{"compound": "tetragonal Br1 Ca2 Cl1 F2", "space_group": "P4mm", "system": "T/K = 600", "method": "r2SCAN+rVV10", "lattice thermal conductivity κL of an individual 100 nm crystallite along the a axis [W m⁻¹ K⁻¹]": 2.0, "κL ∥ b (within one 100 nm grain) [W m⁻¹ K⁻¹]": 2.0, "lattice thermal conductivity along the c axis within a single 100 nm grain [W m⁻¹ K⁻¹]": 0.79}
{"compound": "rhombohedral Cr1 Mo1 O6 V2", "space_group": "R3", "system": "T/K = 600", "method": "r2SCAN+U", "lattice thermal conductivity κL of an individual 100 nm crystallite along the a axis [W m⁻¹ K⁻¹]": 5.7, "κL ∥ b (within one 100 nm grain) [W m⁻¹ K⁻¹]": 5.7, "lattice thermal conductivity along the c axis within a single 100 nm grain [W m⁻¹ K⁻¹]": 6.5}
{"compound": "tetragonal Al1 Cr1 Mo1 O6", "space_group": "P42nm", "system": "T/K = 300", "method": "r2SCAN+U", "lattice thermal conductivity κL of an individual 100 nm crystallite along the a axis [W m⁻¹ K⁻¹]": 10, "κL ∥ b (within one 100 nm grain) [W m⁻¹ K⁻¹]": 10, "lattice thermal conductivity along the c axis within a single 100 nm grain [W m⁻¹ K⁻¹]": 9.3}
{"compound": "monoclinic As1 Ir1 S4", "space_group": "C2/m", "system": "T/K = 600", "method": "r2SCAN+rVV10", "lattice thermal conductivity κL of an individual 100 nm crystallite along the a axis [W m⁻¹ K⁻¹]": 2.5, "κL ∥ b (within one 100 nm grain) [W m⁻¹ K⁻¹]": 12, "lattice thermal conductivity along the c axis within a single 100 nm grain [W m⁻¹ K⁻¹]": 9.8}